Mg4Ir7Sb6 (Im-3m) / a learned potential, quasi-harmonic to first order, at constant pressure, on a structure that the potential relaxed and DFT didn't / constant-pressure heat capacity at room temperature from a machine-learning potential 410 J/(mol K)
CdTcB4 (No. 55) / a learned potential, quasi-harmonic to first order, at constant pressure, on a structure that the potential relaxed and DFT didn't / constant-pressure heat capacity at room temperature from a machine-learning potential 102.6 J/(mol K)